First-principles data

Task: estimate the DFT (r2SCAN) result for BeGa₂S₄ (I4̄).
Answer: cell volume (Z = 2) 268.7 Å³

Q: What does DFT (r2SCAN) give for La3Bi2Se (P-3m1)?
A: The cell volume (Z = 1) is 204.0 Å³.